Simulation summary

Crystal  Symmetry  Theory  Result
Sr5YZn6  Cmmm  r2SCAN  reflection dip wavelength λ_dip 630 nm; dip reflectivity R_dip 52 %
Yb2Se3  Fddd  r2SCAN+rVV10  reflection dip wavelength λ_dip 690 nm
CaHf4N5  R-3m  r2SCAN  reflection dip wavelength λ_dip 400 nm; dip reflectivity R_dip 7 %
Sc4NiRh2  R-3m  r2SCAN  reflection dip wavelength λ_dip 460 nm; dip reflectivity R_dip 34 %
CaAuGa  Pnma  r2SCAN  reflection dip wavelength λ_dip 620 nm; dip reflectivity R_dip 49 %
Hf4MoIn3  P4/mmm  r2SCAN  reflection dip wavelength λ_dip 470 nm; dip reflectivity R_dip 51 %
ScZnGa  P63mc  r2SCAN  reflection dip wavelength λ_dip 390 nm; dip reflectivity R_dip 43 %
Sc4Ni3Pt  R-3m  r2SCAN  reflection dip wavelength λ_dip 490 nm; dip reflectivity R_dip 32 %
D03 Ta3W  -  r2SCAN  reflection dip wavelength λ_dip 570 nm; dip reflectivity R_dip 44 %
Ca2PdSn  Amm2  r2SCAN  reflection dip wavelength λ_dip 510 nm; dip reflectivity R_dip 49 %
Sr4PdCu3  Pmm2  r2SCAN  reflection dip wavelength λ_dip 400 nm; dip reflectivity R_dip 40 %
CaRh3GaSn  P-6m2  r2SCAN  reflection dip wavelength λ_dip 670 nm; dip reflectivity R_dip 63 %
SrNiZnGa  R3m  r2SCAN  reflection dip wavelength λ_dip 520 nm; dip reflectivity R_dip 47 %
Ca3Ag2InAl6  R-3m  r2SCAN  reflection dip wavelength λ_dip 400 nm; dip reflectivity R_dip 56 %
Sc3In  Pm-3m  r2SCAN  reflection dip wavelength λ_dip 470 nm; dip reflectivity R_dip 34 %
Ti6PtSb2  P-62m  r2SCAN  reflection dip wavelength λ_dip 450 nm; dip reflectivity R_dip 49 %
Mg8Au2Ge  Immm  r2SCAN  reflection dip wavelength λ_dip 690 nm; dip reflectivity R_dip 53 %
Ca3PdGa3Sn2  P-62m  r2SCAN  reflection dip wavelength λ_dip 410 nm; dip reflectivity R_dip 49 %
Ca3Zn3Al8  Immm  r2SCAN  reflection dip wavelength λ_dip 700 nm; dip reflectivity R_dip 59 %
Y2ScSi2  P4/mbm  r2SCAN  reflection dip wavelength λ_dip 670 nm; dip reflectivity R_dip 44 %
ZrRh2IrB  P4/mmm  r2SCAN  reflection dip wavelength λ_dip 630 nm; dip reflectivity R_dip 42 %
Cu2IrGa  P4/mmm  r2SCAN  reflection dip wavelength λ_dip 460 nm; dip reflectivity R_dip 46 %
Ba2Cu4Sb3As  P-4m2  r2SCAN  reflection dip wavelength λ_dip 640 nm; dip reflectivity R_dip 30 %
BaYTe2  R-3m  r2SCAN+rVV10  reflection dip wavelength λ_dip 650 nm; dip reflectivity R_dip 7 %